Computed values

According to r²SCAN+rVV10, LaAsTe (space group Pnma, orthorhombic) has a volume of the unit cell of 341.5 Å³ and a number of atoms in the cell of 12.
At the optB88-vdW level, Sr2YAgSe4 (space group P2/m) shows a volume of the unit cell (Z = 1) of 219.8 Å³.
According to WC, MoTa5C6 (space group Cmmm, orthorhombic) has a volume of the unit cell (Z = 2) of 261.4 Å³ and a volume per atom of 10.89 Å³.
At the r2SCAN meta-GGA level, BiCdCsBr6 (space group P-31c, trigonal) shows a volume of the unit cell (Z = 2) of 754.7 Å³.
According to r2SCAN meta-GGA, W2HfN3 (space group P2_1/m, monoclinic) has a volume of the unit cell (12 atoms) of 127.5 Å³.
According to r2SCAN meta-GGA, Zn3Mg2Se3TeS (space group Cm, monoclinic) has a volume of the unit cell of 490.8 Å³, a number of formula units Z of 2 and a volume per atom of 24.54 Å³.
According to PET-OMat-S (machine-learned potential), NaAlSe2 (space group C2/c) has a volume of the unit cell of 420.3 Å³, a number of formula units Z of 4 and a volume per atom of 26.27 Å³.
At the HSE06 hybrid DFT level, SnPt4Se6 (space group P3m1, trigonal) shows a volume of the unit cell (Z = 1) of 270.4 Å³ and a volume per atom of 24.58 Å³.
At the r2SCAN meta-GGA level, NaInSnO4 (space group I-4) shows a volume of the unit cell of 253.3 Å³ and a number of atoms in the cell of 14.
At the PET-OMat-S (machine-learned potential) level, VMo3 (space group Cmmm) shows a volume of the unit cell (8 atoms) of 121.5 Å³ and a volume per atom of 15.19 Å³.
At the HSE12s level, Ca6La3SrBa2 (space group I4mm, tetragonal) shows a volume of the unit cell (Z = 2) of 1138 Å³.
According to r²SCAN+D3(BJ), SnTaHfTe6 (space group P3m1, trigonal) has a volume of the unit cell of 271.7 Å³ and a number of formula units Z of 1.
According to DFT-LDA, MgSnP2 (space group I-42d) has a volume of the unit cell (Z = 4) of 387.0 Å³ and a volume per atom of 24.19 Å³.
At the DFT (PBEsol) level, simple cubic antimony shows a volume of the unit cell (1 atom) of 29.30 Å³.
At the N12 level, Ir4P3N5 (space group P1) shows a volume of the unit cell (12 atoms) of 133.4 Å³.
At the r2SCAN meta-GGA level, Ni3RuGe2Si2 (space group Amm2, orthorhombic) shows a volume of the unit cell (16 atoms) of 201.3 Å³.
At the DFT (PBEsol) level, Cu11Mg4Ba2 (space group P-3m1, trigonal) shows a volume of the unit cell (Z = 1) of 338.0 Å³ and a volume per atom of 19.88 Å³.
According to r²SCAN+rVV10, ZrOSe (space group P4/nmm, tetragonal) has a volume of the unit cell of 102.0 Å³, a number of formula units Z of 2 and a volume per atom of 17.00 Å³.
At the HSE06+D3 level, In8SeS7 (space group R3m, rhombohedral) shows a volume of the unit cell (hexagonal axes) of 1319 Å³ and a number of atoms in the cell of 48.
According to SevenNet-l3i5 (machine-learned potential), AlGa2As3 (space group P3m1, trigonal) has a volume of the unit cell (6 atoms) of 142.7 Å³ and a volume per atom of 23.78 Å³.
According to DFT (PBEsol), Al2ZnTa (space group P4/mmm, tetragonal) has a volume of the unit cell (Z = 1) of 60.71 Å³.
According to r²SCAN+rVV10, P4Se3S3 (space group Pmc2_1, orthorhombic) has a volume of the unit cell of 433.6 Å³ and a number of atoms in the cell of 20.
At the DFT (PBEsol) level, Ir4SiGe (space group Pmn2_1, orthorhombic) shows a volume of the unit cell of 164.7 Å³ and a number of formula units Z of 2.
According to HSE06 hybrid DFT, AlNaS2 (space group C2/c, monoclinic) has a volume of the unit cell (Z = 4) of 362.5 Å³.